Calculated properties

Compound; Symmetry; Method; Result
InIrS; Pmn21; r2SCAN; "nearest neighbours (Ir–S) 2.32 Å; nearest neighbours (In–Ir) 2.56 Å"
In2SnS; #166; RPA@r2SCAN; formation energy -0.22 eV/atom
Ca4AlTi3Si4O19F; P-1; r2SCAN; "mean Bader basin volume (Ca) 11.8 Å³; mean Bader basin volume (Al) 3.2 Å³; mean Bader basin volume (Ti) 6.7 Å³; mean Bader basin volume (Si) 2.8 Å³; mean Bader basin volume (O) 14.2 Å³; mean Bader basin volume (F) 11.4 Å³"
Ca2US4; #55; r2SCAN; "energy above hull 27 meV/atom; cohesive energy 5.22 eV/atom; density 4.32 g/cm³; formation energy with spin-orbit coupling -2.155 eV/atom"